Calculations on TiTaSi2 [#26] with r²SCAN yield a cell volume per atom of 15 Å³ per atom.
With r²SCAN, we obtain for Y2IrGa6 [#12] an ω_p of 3.46 eV, a √⟨v_F²⟩ of 4.54 ×10⁵ m/s, a ρλ of 19.9 ×10⁻¹⁶ Ω m², a minimum plasma energy ħω_p of 3.22 eV, a largest intraband plasma frequency of 3.88 eV and a resistivity scaling figure of merit ρλ for the best axis of 15.7 ×10⁻¹⁶ Ω m².